First-principles data

Calculations on Co$_{3}$CuO$_{16}$P$_{4}$ (Pm, #6) (at 300 K) with r2SCAN+U yield a median speed (heat carriers along the worst direction) of 1.8 km/s and a median lifetime (heat carriers along the worst direction) of 5.0 ps. With r2SCAN + SOC, we obtain for p-type conduction in Ag$_{3}$O$_{4}$Sb (P4$_{1}$22, #91) (remark: The undoped crystal's own electrons and holes change the coefficient by 10 μV/K or more up to 10¹⁹ per cm³ at 300 K, up to 10²⁰ at 600 K and up to 10²¹ at 900 K, and the second set's often at heavier doping and lower temperature too. Those values, of which some even have their sign reversed, hang on the gap, and on giving electrons and holes the same relaxation time. r2SCAN usually makes a gap too narrow. HSE06 gives these bands a gap of 1.04 eV) a Seebeck coefficient at 900 K (doping 1e+18 per cm³) of -161 μV/K, a Seebeck coefficient at 900 K (doping 1e+19 per cm³) of -157 μV/K, a Seebeck coefficient at 900 K (doping 1e+20 per cm³) of -52 μV/K and a Seebeck coefficient at 900 K (doping 1e+21 per cm³) of 169 μV/K.